formula & symmetry & functional & result \\
\hline
Ta$_{2}$PtPd & Cmmm & PET-OMat-S (machine-learned potential) & cell volume 130.9 Å³; number of formula units Z 2 \\
ordered In$_{0.5}$Ga$_{0.5}$P$_{0.5}$Sb$_{0.5}$ & P3m1 & GGA-PBEsol & cell volume 107.6 Å³; number of atoms in the cell 4 \\
SnS & R3m & LDA & cell volume (hexagonal axes, 6 atoms) 138.5 Å³; volume per atom 23.09 Å³ \\
Zn$_{2}$Sn$_{2}$As$_{3}$N & C2 & HSEsol & cell volume (Z = 2) 337.8 Å³ \\
Ge$_{3}$Si & P3m1 & GFN1-xTB (tight binding) & cell volume 189.2 Å³; number of formula units Z 2; volume per atom 23.65 Å³ \\
rhombohedral Sb2Te3 & R-3m & vdW-DF-cx & cell volume (hexagonal axes) 477.9 Å³; number of formula units Z 3 \\
Nb$_{2}$Mo$_{2}$Co$_{3}$NiSi$_{4}$ & P1 & r²SCAN & cell volume 149.5 Å³; number of formula units Z 1 \\
CoO$_{2}$ & P4$_{2}$/mnm & r²SCAN & cell volume 51.12 Å³; number of atoms in the cell 6; volume per atom 8.520 Å³ \\